HSE06 gives TaMoSi2C4 [P3m1] (P3m1 ordered phase, 40% dissimilar pairs) (remark: doubtful: it includes the strain energy of another functional's geometry) an energy per atom referenced to the P3m1-ordered phase with 20% unlike pairs of 112.4 meV/atom.